Calculated properties

formula  space group  theory  critical strain at the ideal tensile strength [%]  ideal tensile strength in the [001] direction [GPa]
La4Al3O10  #139  r²SCAN  16  17.6
ErCo3Ga2  #191  r²SCAN  24  27.2